Calculated properties

Compound & Space group & Functional & Energy spacing of the two uppermost valence bands [eV] \\
\hline
C12H17NO4 & C2/c & r²SCAN+rVV10 & 0.00 \\
C9H9NO3 & P-1 & r²SCAN+rVV10 & 0.10 \\
Cs3Ge2Cl9 & P3m1 & r²SCAN+rVV10 & 1.27 \\
Pt2As2O7 & Fd-3m & r2SCAN & 0.00 \\